Simulation summary

Ca$_4$BiAsO (space group I4mm) by r2SCAN meta-GGA (remark: signs depend on the cell's orientation) → piezoelectric strain coefficient (d15) -0.5 pC/N, piezoelectric strain coefficient (d31) -1.9 pC/N, piezoelectric strain coefficient (d33) 9.0 pC/N
Bi$_6$TiO$_8$(PO$_4$)$_2$ (space group C2) by r2SCAN meta-GGA (remark: signs depend on the cell's orientation) → piezoelectric strain coefficient (d34) -30.5 pC/N, piezoelectric strain coefficient (d36) -19.9 pC/N
Dy$_3$FeGaS$_7$ (space group P6$_3$) by r2SCAN and HSE06 (remark: signs depend on the cell's orientation) → piezoelectric strain coefficient (d14) -0.1 pC/N, piezoelectric strain coefficient (d15) -3.8 pC/N, piezoelectric strain coefficient (d31) -3.6 pC/N, piezoelectric strain coefficient (d33) 12.1 pC/N
BaGa$_4$O$_7$ (space group Pmn2$_1$) by r2SCAN meta-GGA (remark: signs depend on the cell's orientation) → piezoelectric strain coefficient (d15) 8.0 pC/N, piezoelectric strain coefficient (d24) 16.2 pC/N, piezoelectric strain coefficient (d31) -0.8 pC/N, piezoelectric strain coefficient (d32) -4.9 pC/N, piezoelectric strain coefficient (d33) 30.0 pC/N
PtGeS (space group Pca2$_1$) by r2SCAN meta-GGA (remark: signs depend on the cell's orientation) → piezoelectric strain coefficient (d15) 2.9 pC/N, piezoelectric strain coefficient (d24) 0.2 pC/N, piezoelectric strain coefficient (d31) 1.2 pC/N, piezoelectric strain coefficient (d32) -1.1 pC/N, piezoelectric strain coefficient (d33) 0.0 pC/N
In$_2$AlCrO$_6$ (space group R3) by r2SCAN+U and HSE06 (remark: signs depend on the cell's orientation) → piezoelectric strain coefficient (d11) 0.4 pC/N, piezoelectric strain coefficient (d14) -0.1 pC/N, piezoelectric strain coefficient (d15) 1.8 pC/N, piezoelectric strain coefficient (d22) -0.5 pC/N, piezoelectric strain coefficient (d31) -1.2 pC/N, piezoelectric strain coefficient (d33) 9.2 pC/N
Ba$_2$Ca$_2$BiSbSe (space group I4mm) by r2SCAN+rVV10 and r2SCAN (remark: signs depend on the cell's orientation) → piezoelectric strain coefficient (d15) -2.7 pC/N, piezoelectric strain coefficient (d31) 0.3 pC/N, piezoelectric strain coefficient (d33) -1.2 pC/N
ZrIrBi (space group F-43m) by r2SCAN meta-GGA (remark: signs depend on the cell's orientation) → piezoelectric strain coefficient (d14) -7.7 pC/N